First-principles data

crystal  space group  functional  remark  result  observed
CsRbGeO3  C2/m  r²SCAN  -  energy above the convex hull 2 meV per atom; cohesive energy Ec 4.20 eV/atom; D_calc 4.54 g/cc  -
Pm₄N₂S₃  C2/m  r²SCAN  4f levels left out  energy above the convex hull 0.0 meV per atom; D_calc 5.56 g/cc  -
CsInNpBr₆  P312  r2SCAN+U  -  energy above the convex hull 123 meV per atom; D_calc 3.89 g/cc  -
PtSiP  Pbca  r²SCAN  -  energy above the convex hull 35 meV per atom; cohesive energy Ec 5.19 eV/atom; D_calc 8.81 g/cc; ΔHf (incl. SOC) -0.608 eV/atom  -
CaBi₂TcO₆  P2₁/c  r²SCAN  -  energy above the convex hull 49 meV per atom; cohesive energy Ec 4.80 eV/atom; D_calc 7.92 g/cc; ΔHf (incl. SOC) -1.720 eV/atom  -
LuCl₃  C2/m  r2SCAN+rVV10  -  energy above the convex hull 0.0 meV per atom; cohesive energy Ec 4.75 eV/atom; D_calc 4.14 g/cc  density 3.98 g/cm³ (monoclinic, 298 K, X-ray density)
Na₃Ba₂SrBiSb₂  Amm2  r2SCAN+rVV10  -  energy above the convex hull 2 meV per atom; cohesive energy Ec 3.01 eV/atom; D_calc 4.77 g/cc; ΔHf (incl. SOC) -1.017 eV/atom  -
Tl₃Er₃ZrSe₈  R-3m  r2SCAN+rVV10  4f levels left out  energy above the convex hull 11 meV per atom; D_calc 7.03 g/cc; ΔHf (incl. SOC) -1.555 eV/atom  -
K₄GdNp₃O₁₂  C2/m  r2SCAN+U  One compound that might be among its lowest competing phases, GdNp5O12 (structure by analogy, space group C2/m, with 18 atoms in its primitive cell), went uncalculated, so the energy above the hull may be too low  energy above the convex hull 1 meV per atom  -
Rb2KPb2F7  C2/m  r²SCAN  -  energy above the convex hull 68 meV per atom; cohesive energy Ec 3.85 eV/atom; D_calc 4.89 g/cc; ΔHf (incl. SOC) -2.618 eV/atom  -
C₂₁H₁₈O₇  P1  r2SCAN+rVV10  -  energy above the convex hull 251 meV per atom; cohesive energy Ec 5.13 eV/atom; D_calc 1.53 g/cc  -
Ag₂PbGaF₈  P2/m  r²SCAN  -  energy above the convex hull 55 meV per atom; cohesive energy Ec 3.64 eV/atom; D_calc 6.18 g/cc; ΔHf (incl. SOC) -2.075 eV/atom  -
RaLaNiRuO₆  I-4  r2SCAN+U  -  energy above the convex hull 44 meV per atom; D_calc 8.00 g/cc; ΔHf (incl. SOC) -2.291 eV/atom  -
CsNaSnO₃  Cmcm  r²SCAN  -  energy above the convex hull 48 meV per atom; cohesive energy Ec 4.05 eV/atom; D_calc 5.19 g/cc; ΔHf (incl. SOC) -1.787 eV/atom  -
AcUHfO₆  P-31c  r2SCAN+U  -  energy above the convex hull 60 meV per atom; D_calc 8.42 g/cc  -
pyrochlore Ho₂Sn₂O₇  -  r²SCAN  4f levels left out  energy above the convex hull 0.0 meV per atom; D_calc 8.13 g/cc; ΔHf (incl. SOC) -2.862 eV/atom  -